At the r²SCAN level, HfO4Sn [Cmmm, no. 65] shows a M_tot of 0.00 μB per formula unit.